Computed values

PET-MAD-S 1.6 (machine-learned potential) run on CsGaSe2 [C2/c] finished: unit cell volume = 554.9 Å³, number of atoms in the cell = 16, volume per atom = 34.68 Å³
PET-MAD-S 1.6+D3(BJ) (machine-learned potential) run on monoclinic Sb₈Te₅S₇ [Pm, #6] finished: unit cell volume = 577.3 Å³, number of atoms in the cell = 20
DFT-r2SCAN run on tetragonal InSn₃ [I4/mmm, #139] (remark: doubtful) finished: unit cell volume = 216.4 Å³, number of atoms in the cell = 8
DFT-r2SCAN run on trigonal AcCuTeO₆ [P312, #149] finished: unit cell volume = 125.2 Å³, number of formula units Z = 1
DFT-PBE run on cubic Sr₃CdF₈ [Pm3̄m, #221] finished: unit cell volume (Z = 1) = 191.7 Å³, volume per atom = 15.98 Å³
DFT-r2SCAN run on monoclinic Cu₂HfTe₂Se [C2/m, #12] finished: unit cell volume (Z = 4) = 558.2 Å³, volume per atom = 23.26 Å³
DFT-r2SCAN run on hexagonal CeRh₆Ge₄ [P6̄m2, #187] finished: unit cell volume = 171.4 Å³, number of formula units Z = 1
SevenNet-0 (machine-learned potential) run on tetragonal Sr₂TiRuO₆ [P4/mmm, #123] finished: unit cell volume = 123.9 Å³, number of formula units Z = 1
DFT-PBE run on orthorhombic tin (Sn) [Immm, #71] finished: unit cell volume = 55.59 Å³, number of atoms in the cell = 2, volume per atom = 27.79 Å³
DFT-PBEsol run on orthorhombic LaCeIr₂Ga₆ [Amm2, #38] finished: unit cell volume = 380.2 Å³, number of atoms in the cell = 20, volume per atom = 19.01 Å³
DFT-PBEsol run on tetragonal CaPbTe₂ [P4/mmm, #123] finished: unit cell volume = 130.0 Å³, number of formula units Z = 1
DFT-r2SCAN run on KLiMoO4 [P1] finished: unit cell volume (Z = 1) = 131.2 Å³, volume per atom = 18.74 Å³
DFT-r2SCAN run on rhombohedral Ni₂Cu₄Al [R3m, #160] finished: unit cell volume (hexagonal axes, Z = 3) = 242.8 Å³
DFT-r2SCAN run on orthorhombic YbPaO₃ [Pnma, #62] finished: unit cell volume = 302.8 Å³, number of formula units Z = 4
PET-MAD-S 1.6 (machine-learned potential) run on rhombohedral In₄GaP₂As₃ [R3m, #160] finished: unit cell volume (hexagonal axes, 30 atoms) = 786.4 Å³
DFT-PBEsol run on orthorhombic InAgSn₈ [C222, #21] finished: unit cell volume = 523.6 Å³, number of formula units Z = 2
DFT-r2SCAN run on cubic TiGeO₄ [F4̄3m, #216] finished: unit cell volume = 541.0 Å³, number of atoms in the cell = 24
DFT-r2SCAN run on Cs4K2(O2)3 [Amm2] finished: unit cell volume = 541.4 Å³, number of atoms in the cell = 24, volume per atom = 22.56 Å³
r2SCAN+rVV10 run on orthorhombic Y₂Se₅ [Cmcm, #63] finished: unit cell volume = 641.8 Å³, number of formula units Z = 4
DFT-PBEsol run on tetragonal Sr₂HfTiO₆ [I4/m, #87] finished: unit cell volume = 252.2 Å³, number of formula units Z = 2
PET-OMat-S (machine-learned potential) run on trigonal In₂PSb [P3m1, #156] finished: unit cell volume (4 atoms) = 125.5 Å³
r2SCAN+rVV10 run on rhombohedral ScVAsSe₂ [R3m, #160] finished: unit cell volume (hexagonal axes, 15 atoms) = 315.9 Å³
DFT (LDA) run on galena (PbS) [Fm-3m] finished: unit cell volume (8 atoms) = 198.8 Å³
PET-OMat-S (machine-learned potential) run on tetragonal Ta₅W [P4/mmm, #123] finished: unit cell volume = 107.1 Å³, number of atoms in the cell = 6, volume per atom = 17.86 Å³
PET-OMat-S (machine-learned potential) run on orthorhombic NiAu₂Cu₅ [Pmmm, #47] finished: unit cell volume (Z = 1) = 106.8 Å³
PET-OMat-S (machine-learned potential) run on orthorhombic Mg₅Sn₂ [Ibam, #72] finished: unit cell volume = 662.8 Å³, number of formula units Z = 4, volume per atom = 23.67 Å³
BEEF-vdW run on tetragonal BaMgAgGe₂ [I4̄m2, #119] finished: unit cell volume (10 atoms) = 246.3 Å³
DFT-PBEsol run on C49 TiSi2 [Cmcm] finished: unit cell volume = 166.9 Å³, number of atoms in the cell = 12
r2SCAN-L run on EuGe2-type calcium disilicide [P3̄m1, #164] finished: unit cell volume (3 atoms) = 63.64 Å³, volume per atom = 21.21 Å³
rev-vdW-DF2 run on tetragonal Eu₂ZnSe₃ [I4/mmm, #139] finished: unit cell volume (12 atoms) = 312.0 Å³, volume per atom = 26.00 Å³
DFT-HSE06 run on orthorhombic CaPtSi₃ [Cmmm, #65] finished: unit cell volume = 367.0 Å³, number of atoms in the cell = 20
HSE12 run on orthorhombic MnRuZn₄ [Immm, #71] (remark: not the ground state) finished: unit cell volume = 170.7 Å³, number of formula units Z = 2